We ran r2SCAN+SOC on tetragonal Al<sub>2</sub>CTe in I-42d, tetragonal (remark: The undoped crystal's own electrons and holes change the coefficient by 10 μV/K or more up to 10¹⁸ per cm³ at 900 K, and the second set's often at heavier doping and lower temperature too. Those values hang on the gap, and on giving electrons and holes the same relaxation time. r2SCAN usually makes a gap too narrow. HSE06 gives these bands a gap of 1.26 eV) and found that its undoped Seebeck coefficient with scattering by density of states (600 K) is -821 μV/K and its undoped Seebeck coefficient with scattering by density of states (900 K) is -558 μV/K.
When cubic Cu<sub>2</sub>MoO<sub>4</sub> in Fd-3m, cubic is calculated with HSE06+SOC, the undoped Seebeck coefficient with scattering by density of states (900 K) is -721 μV/K.